Computed values

Crystal & Symmetry & Theory & Volume of the conventional unit cell (Z = 4) [Å³] \\
\hline
HgIn2Te4 & Fmm2 & PET-OMat-S (machine-learned potential) & 1040 \\